Calculated properties

formula  symmetry  system  theory  result
Pd4AgSb  C2/m  -  r2SCAN  palladium 4d occupation number per atom 9.4; E_F-referenced center of mass of the occupied Pd 4d partial DOS -2.64 eV; silver 4d occupation number per atom 9.8; E_F-referenced center of mass of the occupied Ag 4d partial DOS -4.73 eV; antimony 5s occupation number per atom 1.6; E_F-referenced center of mass of the occupied Sb 5s partial DOS -10.15 eV
La3YO6  Ia-3  at 600 K  r2SCAN  median mean free path of heat carriers 39 nm; median phonon group velocity (heat-carrying modes) 2.6 km/s; median τ of heat-carrying phonons 11 ps
PdPt2Au8  C2/m  -  r2SCAN  mean Bader charge on palladium atoms 0.09 e; mean Bader charge on platinum atoms -0.08 e; mean Bader charge on gold atoms 0.01 e
C2ZnN2S2  P2_1/c, #14  -  OFR2  calculated band-gap energy 2.9 eV
La3Ni2S6  I4/mmm, #139  -  HSE06  atomic volume 22 Å3/atom
Ag4Co2F9  C2/c, #15  -  HSE06  calculated minimum direct band gap 0.29 eV
Ti4SnSb  P-6m2, #187  1 + 1 superlattice  r²SCAN-L  density of states N(E) averaged over approximately E_F ± 0.4 eV 1.047 states/eV per atom
Li2BaTiSe4  I-42m  -  r²SCAN+rVV10  mean Bader charge on lithium atoms 0.89 e; mean Bader charge on barium atoms 1.47 e; mean Bader charge on titanium atoms 1.71 e; mean Bader charge on selenium atoms -1.24 e
SrCuSb2O5  P-1, #2  -  r2SCAN  maximum local magnetic moment 0.63 μB; net magnetization 0.00 T; energy by which FM order is favored over the best competing order -4 meV per magnetic atom
Pu2Rh2In(1 0 0) slab  P4/mbm, #127  3.7 Å film  r2SCAN  total magnetic moment per atom 2.2 μ_B/atom
monoclinic LaCu6  -  -  r2SCAN  unscreened Drude ħω_p 3.12 eV; unscreened plasma energy (minimum over polarisation directions) 2.70 eV; lowest bulk plasmon energy 11.79 eV; localized surface plasmon resonance quality factor −ε_1/ε_2 at 633 nm 0.45; solar absorptance at zero transmittance 34 %; luminous transmittance of a 10 nm thick film 28 %
Nb8NiPt3  C2/m  -  r2SCAN  ρ 11.59 g cm⁻³; average nearest-neighbor distance ⟨d_NN⟩ 2.743 angstrom; unit-cell parameter a 8.402 angstrom; b-axis length 7.358 angstrom; lattice parameter c 6.760 angstrom; ∠(a, c) of the conventional cell 108.0 deg
Zr2NbAl  P4/mmm  -  r2SCAN  ⟨V_Bader⟩(Zr) 17.5 Å3; ⟨V_Bader⟩(Nb) 22.8 Å3; ⟨V_Bader⟩(Al) 22.0 Å3
BiPS4  P21/c  -  r²SCAN+rVV10  m_h* (DOS) 5.7 m_e; valence-band effective DOS at 300 K 3.4e+20 cm^-3; energy separation between the two highest valence bands 0.00 eV
Bi2Cu5B4O14  P-1  -  HSE06  maximum absolute site-projected moment within Cu spheres 0.76 μB; maximum absolute site-projected moment within O spheres 0.14 μB
Ir2Al2Si  P-3m1, #164  -  r2SCAN  atomic volume 15 Å3/atom